First-principles data

Compound	Symmetry	Case	Functional	Volume occupied by a single inserted O atom [Å3]	M_tot(host cell + one O atom) − M_tot(host cell) [μB]
GaSi3C3N	No. 6	O_i	r2SCAN	10.3	0.00